Task: estimate the DD-RSH-CAM result for Bi on Ga's site in wurtzite GaN (P63mc) (remark: further charges may be stable).
Answer: photoluminescence linewidth at room temperature for recombination of a valence-band hole with the defect in charge state +1 0.54 eV

Q: What does r²SCAN give for tetragonal MgB<sub>2</sub>C<sub>2</sub> (I4/mcm)?
A: The directionally averaged hole effective mass (harmonic mean) is 0.373 m_0.

Task: estimate the r²SCAN result for a neutral vacancy on the ruthenium sublattice (V<sub>Ru</sub>) in orthorhombic Ru<sub>3</sub>Al<sub>2</sub>B<sub>2</sub> (Cmmm) (site 4i at 0 0.17 0, Ru-rich).
Answer: ΔE<sub>f</sub> without atomic relaxation 1.55 eV and total moment difference (final − initial) 0.0 Bohr magnetons

Q: What does PET-OMat-S (machine-learned potential) give for Sr3Cr2O6 (I4/mmm)?
A: The compression modulus is 113 GPa.

Task: estimate the r²SCAN+rVV10 shifted to the HSE06 gap result for rhombohedral ordered GeTe<sub>0.5</sub>Se<sub>0.5</sub> (R3m).
Answer: computed absorption onset relative to the band gap 0.98 eV, direct optical absorption onset E<sub>onset</sub> at 10 μm⁻¹ 1.58 eV, α<sub>dir</sub>(589 nm) 30 per μm and limiting efficiency of a 0.5-micrometre-thick solar cell based on the direct absorption spectrum 5.2 %

Q: What does r²SCAN give for a (21-34) slab of rhombohedral NaSnS<sub>2</sub> (R-3m) (outermost layer NaSnS<sub>2</sub>, subsurface NaSnS<sub>2</sub>)?
A: The specific surface energy is 0.15 J/m^2.

Q: What does LDA (VWN) give for tetragonal HfAs<sub>2</sub> (hafnium diarsenide) (P4/nmm)?
A: The computed band-gap energy is 0.00 eV.

Q: What does r²SCAN+rVV10 give for monoclinic Ga<sub>2</sub>Te<sub>2</sub>Se (Cc)?
A: The heat capacity per unit mass at constant volume and 298 K is 0.252 J/(g K).

Q: What does GGA-PBEsol give for monoclinic ordered Sn<sub>0.25</sub>Ge<sub>0.5</sub>Si<sub>0.25</sub>O<sub>2</sub> (P2/m)?
A: The lowest zone-center optical phonon frequency (negative if imaginary) is 143.3 cm-1, the average ε<sub>∞</sub> is 4.316 and the long-wavelength refractive index n<sub>∞</sub> averaged over polarisation directions is 2.077.

Q: What does r²SCAN+rVV10 give for W(110) bonded to MgO(001) (rock salt type) (remark: this method failed a lab check: a work of adhesion's change between two substrates)?
A: The interfacial work of separation is 0.890 J/m^2, the adhesion work (no more than twice the surface energy of the metal) is 0.893 J/m^2 and the angle of contact is 140 °.

Task: estimate the GGA-PBEsol result for orthorhombic Ba<sub>2</sub>In<sub>2</sub>O<sub>5</sub> (barium indium oxide) (Ima2) (+1% uniaxial strain along [010]).
Answer: total energy per atom referenced to zero strain 0.442 meV/atom and axial stress under uniaxial loading (tensile positive) 0.936 GPa

Task: estimate the r²SCAN result for monoclinic SrMo<sub>2</sub>O<sub>4</sub>(PO<sub>4</sub>)<sub>2</sub> (P2<sub>1</sub>/c).
Answer: distance to the convex hull 0.0 meV/atom, cohesive energy of the solid 5.62 eV atom⁻¹ and theoretical density 3.84 g/cm^3

Task: estimate the HSE result for a (11-20) slab of rhombohedral BaPd<sub>2</sub>Au (R-3m) (11.6 Å film).
Answer: work function 3.47 eV

Task: estimate the r²SCAN+rVV10 result for orthorhombic C<sub>12</sub>H<sub>17</sub>N<sub>4</sub>O<sub>6</sub>P (Pmn2<sub>1</sub>).
Answer: O 2p orbital occupancy per atom 4.9, DOS-weighted average of E − E<sub>VBM</sub> over occupied O 2p states -2.38 eV, N 2p orbital occupancy per atom 3.8 and DOS-weighted average of E − E<sub>VBM</sub> over occupied N 2p states -5.45 eV

Q: What does r²SCAN give for LiInSiO4 (Pnma)?
A: The G is 64 GPa and the modulus of elasticity in tension is 161 GPa.

Q: What does r²SCAN give for trigonal Ni<sub>2</sub>PtSn<sub>6</sub> (P-31m)?
A: The average QTAIM atomic volume of Ni is 16.0 Å^3, the average QTAIM atomic volume of Pt is 26.1 Å^3 and the average QTAIM atomic volume of Sn is 23.9 Å^3.

Q: What does r²SCAN+rVV10 with HSE06 band edges give for N on S's site in Sr5SeS4 (C2/m) (site 4i at 0.2 0 0.3) (remark: further charges may be stable)?
A: The N<sub>unpaired</sub> (q = +2) is 1, the N<sub>unpaired</sub> (q = 0) is 1 and the N<sub>unpaired</sub> (q = -1) is 0.00.

Task: estimate the r²SCAN result for YAu8Ga2 (C2/m).
Answer: EFG V<sub>zz</sub> (Y) -4.04 ×10²¹ V/m², asymmetry parameter of the electric field gradient at Y 0.65, EFG V<sub>zz</sub> (Ga) -3.18 ×10²¹ V/m², asymmetry parameter of the electric field gradient at Ga 0.83, absolute value of eQV_zz/h at the gallium nucleus 13.2 MHz and highest zero-field quadrupole resonance frequency of the Ga nuclei 7.30 MHz

Task: estimate the r²SCAN result for orthorhombic MnIr<sub>2</sub> (Pnma).
Answer: ΔE<sub>f</sub> -0.25 eV atom⁻¹

Q: What does r²SCAN give for tetragonal MgCo<sub>5</sub>Al<sub>4</sub> (P4/mmm)?
A: The average QTAIM atomic volume of Mg is 5.0 Å^3, the average QTAIM atomic volume of Co is 18.3 Å^3 and the average QTAIM atomic volume of Al is 5.1 Å^3.

Q: What does r²SCAN give for tetragonal ordered Cd<sub>0.5</sub>Zn<sub>0.5</sub>S (I-42d) (remark: signs depend on the cell's orientation)?
A: The piezoelectric coefficient d<sub>14</sub> is 6.6 pC/N and the piezoelectric coefficient d<sub>36</sub> is 7.0 pC/N.

Q: What does r²SCAN + spin-orbit coupling give for hole carriers in monoclinic ordered Ba<sub>0.5</sub>Sr<sub>0.5</sub>CO<sub>3</sub> (C2/c)?
A: The Seebeck coefficient S at room temperature and doping concentration 1e+18 cm⁻³ is 675 μV K⁻¹, the Seebeck coefficient S at room temperature and doping concentration 1e+19 cm⁻³ is 477 μV K⁻¹, the Seebeck coefficient S at room temperature and doping concentration 1e+20 cm⁻³ is 282 μV K⁻¹ and the Seebeck coefficient S at room temperature and doping concentration 1e+21 cm⁻³ is 106 μV K⁻¹.

Q: What does strained cells' stresses (r²SCAN+rVV10) give for Sn2SeS (P21/c) (temperature: 600, bands: hse06, carriers: holes, doping: 19)?
A: The longitudinal (P-wave) modulus fed into AMSET is 58 GPa.

Task: estimate the r²SCAN result for the Mössbauer hyperfine parameters of 151Eu in rhombohedral Eu<sub>6</sub>AsO<sub>12</sub> (R-3).
Answer: isomer shift at Eu nuclei (EuF<sub>3</sub> standard) 2.3 mm/s

Q: What does r²SCAN give for monoclinic FeCo<sub>3</sub>Pt<sub>2</sub> (P2/m) (remark: without LO-TO splitting)?
A: The top zone-centre optical mode is 295 cm-1.

Q: What does r²SCAN give for monoclinic CuAsP (P2<sub>1</sub>/c)?
A: The electron effective mass at 6° from the normal to the ab plane is 0.37 m_0, the m<sub>e</sub>*[010] is 0.47 m_0 and the electron effective mass in a direction tilted 6 degrees from the a axis is 0.56 m_0.

Q: What does HSE give for a zinc–zirconium defect pair (Zn<sub>In</sub>–Zr<sub>In</sub>) in bixbyite indium sesquioxide (Ia-3)?
A: The E(+2/+1) - E<sub>VBM</sub> is 0.17 eV, the E<sub>CBM</sub> - E(+2/+1) is 2.43 eV, the E(+1/0) - E<sub>VBM</sub> is 0.51 eV and the E<sub>CBM</sub> - E(+1/0) is 2.09 eV.

Q: What does r²SCAN give for trigonal Sr<sub>3</sub>Al<sub>2</sub>MoO<sub>9</sub> (P-3m1)?
A: The average ε<sub>∞</sub> is 4.595 and the long-wavelength refractive index n<sub>∞</sub> averaged over polarisation directions is 2.143.

Q: What does r²SCAN give for Ta3WMn4 (Pmmm)?
A: The N(E<sub>F</sub>) is 0.30 per eV per atom.

Task: estimate the r²SCAN+rVV10 result for a Cu<sub>3</sub>Au(111) [Pm-3m]/Al<sub>2</sub>O<sub>3</sub>(01-12) [R-3c] junction (remark: this method failed a lab check: work of separation).
Answer: interfacial work of separation 1.27 J/m^2

Task: estimate the r²SCAN+U result for a random solid solution of Mg(V<sub>x</sub>Al<sub>1−x</sub>)<sub>2</sub>O<sub>4</sub> (x = 0.875) (I4<sub>1</sub>/a).
Answer: ΔE<sub>f</sub> -2.77 eV atom⁻¹

Task: estimate the r²SCAN+rVV10 result for orthorhombic K<sub>4</sub>VP<sub>2</sub>S<sub>9</sub> (Pna2<sub>1</sub>).
Answer: G 11.3 GPa, modulus of elasticity in tension 29.1 GPa, Poisson's ratio 0.28, theoretical density 2.25 g/cm^3, K 22.3 GPa and universal anisotropy factor A<sub>U</sub> 0.75